Mg4AlSn in P4/mmm by r²SCAN -> interband contribution to ε2 at 3 eV 19, interband contribution to ε2 at 5 eV 2.9
Ba2LaV3O11 in P2_1/c by r²SCAN shifted to the HSE06 gap -> static index of refraction (electronic only) 1.96, ε∞ 3.83, index of refraction at 589 nm 2.00, double refraction at long wavelengths 0.060, birefringence at a wavelength of 589 nm 0.065, Abbe coefficient 30
RbLaBe2F8 in R-3 by r²SCAN -> ab-plane hole mass 11 m_e, effective mass of holes in the c direction 25 m_e
Zr2NiPdCu2Al2 in P-4m2 by r²SCAN -> principal component of the electric field gradient at the zirconium site -0.68 ×10²¹ V/m², Zr quadrupolar asymmetry parameter ηQ 0.12, magnitude of e²qQ/h at the Zr site 2.90 MHz, max. NQR freq. (Zr) 0.867 MHz, principal component of the electric field gradient at the aluminum site 0.11 ×10²¹ V/m², Al quadrupolar asymmetry parameter ηQ 0.02
glassy Al28.57Mg14.29O57.14, B_i by HSE06 (remark: this method failed its lab check; a learned potential made the glass) -> CTL standard deviation across sites, (+3/+2), relative to E_VBM 0.46 eV, CTL standard deviation across sites, (+2/+1), relative to E_VBM 0.29 eV, CTL standard deviation across sites, (+3/+1), relative to E_VBM 0.32 eV
Fd-3m Ge(100) on P42/nmc HfO2(001) by r²SCAN+rVV10 -> interface separation energy 0.921 J/m², minimum atom–atom distance between film and substrate 1.93 angstrom, interfacial dipole 0.223 eV
film of cubic calcium sulfide (100) on monoclinic Ba2ZnO3(001) by r²SCAN+rVV10 -> interface separation energy 0.717 J/m², minimum atom–atom distance between film and substrate 2.24 angstrom, interfacial dipole 0.808 eV
Y3Al4Si2 in P-62m by r²SCAN -> electronic density of states at the Fermi level N(EF) 0.39 per eV per atom
Mg2CrV3S8 in R-3m by r²SCAN -> Curie point temperature 101 K, mean-field ordering temperature 174 K, asymptotic Curie temperature 169 K, magnon band width 64 meV, spin wave stiffness parameter Dsw 57 meV Å², exchange constant A 0.76 pJ/m
ZrTaMn3Ni in R3m, double counting: fixed, bands: r2scan, kelvin: 600 by r²SCAN+DMFT at 600 K with a fixed double counting, paramagnetic -> paramagnetic DMFT band gap 0.0 eV, largest long-lived local moment of the paramagnet along a single axis from dynamical mean-field theory 0.99 μ_B, largest single-axis instantaneous local moment from dynamical mean-field theory 2.30 μ_B
BiPtSbO6 in P-31c by GW (G0W0@r²SCAN) -> computed minimum direct band gap 3.14 eV, quasiparticle renormalization factor Z at the VBM 0.77, quasiparticle weight at the conduction band minimum 0.79, computed band gap including spin-orbit coupling 2.85 eV, computed lowest direct energy gap with spin–orbit effects 2.90 eV
ScZrIr2Ga4 in Amm2 by r²SCAN -> volume-normalized absorption cross section of a small nanosphere in water (400–700 nm) 16 μm²/μm³, volume-normalized absorption cross section of a small nanosphere in water (700–1350 nm) 5.1 μm²/μm³